{"compound": "HfTiV4Mn6", "space_group": "I4/mmm", "method": "DFT (PBEsol)", "unit-cell volume (24 atoms) [Å³]": 293.9}
{"compound": "Ba2YNbO6", "space_group": "Fm-3m", "method": "SevenNet-l3i5 (machine-learned potential)", "unit-cell volume (40 atoms) [Å³]": 628.1, "volume per atom [Å³]": 15.70}
{"compound": "Ta2Au9Ni", "space_group": "P4/mmm", "method": "EAM (force field)", "remark": "doubtful: it relaxed to a cell whose proportions differ from the given one's by over 8%", "unit-cell volume [Å³]": 202.4, "number of formula units Z": 1}
{"compound": "hexagonal MoN2", "space_group": "P-6m2", "method": "r2SCAN meta-GGA", "unit-cell volume (Z = 1) [Å³]": 28.47, "volume per atom [Å³]": 9.490}
{"compound": "L12 LaPd3", "space_group": "Pm-3m", "method": "rVV10", "unit-cell volume [Å³]": 78.00, "number of formula units Z": 1}
{"compound": "cubic BaBiFeO6Sr", "space_group": "F-43m", "method": "DFT (PBE)", "remark": "not the ground state", "unit-cell volume (40 atoms) [Å³]": 583.7}
{"compound": "monoclinic MgNd2O6Sn", "space_group": "P21/c", "method": "r2SCAN+rVV10", "unit-cell volume [Å³]": 250.6, "number of atoms in the cell": 20, "volume per atom [Å³]": 12.53}
{"compound": "cubic Cd2Si", "space_group": "Fm-3m", "method": "DFT (PBEsol)", "unit-cell volume [Å³]": 258.0, "number of atoms in the cell": 12, "volume per atom [Å³]": 21.50}
{"compound": "orthorhombic HgTe", "space_group": "Cmce", "method": "r2SCAN+rVV10", "unit-cell volume [Å³]": 1028, "number of formula units Z": 16}
{"compound": "monoclinic Cu2Ni", "space_group": "C2/m", "method": "EAM (force field)", "unit-cell volume (Z = 4) [Å³]": 138.3, "volume per atom [Å³]": 11.53}
{"compound": "hexagonal AuScSi", "space_group": "P-6m2", "method": "r2SCAN meta-GGA", "unit-cell volume [Å³]": 106.3, "number of formula units Z": 2}
{"compound": "Ba3Co2FeO8", "space_group": "P21/m", "method": "r2SCAN+U", "unit-cell volume [Å³]": 391.2, "number of formula units Z": 2}
{"compound": "trigonal Co3Fe4Ni3Pd2", "space_group": "P321", "method": "DFT (PBE)", "unit-cell volume (Z = 1) [Å³]": 144.8}
{"compound": "cubic GeLi2Zn", "space_group": "F-43m", "method": "vdW-DF2", "unit-cell volume (Z = 4) [Å³]": 257.6}
{"compound": "cubic AlCuRh2", "space_group": "Fm-3m", "method": "DFT (PBEsol)", "unit-cell volume [Å³]": 205.4, "number of formula units Z": 4}
{"compound": "orthorhombic Br2I2K2Pt", "space_group": "Cmmm", "method": "MACE-MPA-0+D3(BJ) (machine-learned potential)", "unit-cell volume [Å³]": 508.8, "number of atoms in the cell": 14, "volume per atom [Å³]": 36.34}